Task: estimate the DFT-PBEsol result for the aluminum indium gallium sulfide Al2InGaS6 [P-6m2].
Answer: cell volume (10 atoms) 204.4 Å³

Q: What does DFT (r2SCAN) give for CsCrCl3 (cesium trichlorochromate(II)) [I4/mmm]?
A: The cell volume V (Z = 4) is 1597 Å³.

Task: estimate the PET-MAD-S 1.6 (machine-learned potential) result for PbCu2Se2Te [Imm2].
Answer: cell volume 312.4 Å³ and number of atoms in the cell 12

Q: What does rev-vdW-DF2 give for PbSi5C3Ge3 [P3m1]?
A: The unit cell volume (12 atoms) is 191.4 Å³.

Q: What does DFT-PBE give for TlPbI3 (thallium lead triiodide) [Pm-3m]?
A: The unit cell volume is 254.9 Å³, the number of formula units Z is 1 and the volume per atom is 50.97 Å³.

Task: estimate the DFT-PBEsol result for CdPbS2O6 [Pm].
Answer: volume of the conventional unit cell 134.6 Å³ and number of atoms in the cell 10

Q: What does PET-MAD-S 1.6 (machine-learned potential) give for Cd5S4Te [R3m]?
A: The unit cell volume (hexagonal axes, 30 atoms) is 812.4 Å³.

Q: What does DFT-PBE give for PbZnTe2 [P-4m2]?
A: The unit-cell volume (Z = 1) is 153.8 Å³ and the volume per atom is 38.46 Å³.

Q: What does DFT (r2SCAN) give for the thallium palladium oxide Tl2PdO2 [Cmc2_1]?
A: The cell volume is 399.8 Å³, the number of atoms in the cell is 20 and the volume per atom is 19.99 Å³.

Q: What does SevenNet-0 (machine-learned potential) give for the calcium copper fluoride CaCuF6 [C2/m]?
A: The unit cell volume (16 atoms) is 195.4 Å³ and the volume per atom is 12.21 Å³.

Task: estimate the EAM (force field) result for the W-Mo compound W5Mo3 [R32].
Answer: unit cell volume (hexagonal axes) 398.6 Å³ and number of atoms in the cell 24

Task: estimate the DFT-PBEsol result for the Ca-La-Pd compound CaLa2Pd2 [P4/mbm].
Answer: cell volume (Z = 2) 258.8 Å³ and volume per atom 25.88 Å³